Calculations on interstitial He in CaRh2P (Cmcm) with DFT-r2SCAN yield a binding energy E_b of one inserted He atom of -1.95 eV, a relaxation volume Ω_rel of an interstitial helium atom of 4.4 Å^3 and a He-induced change in net cell magnetic moment (one atom added) of 0.00 μ_B.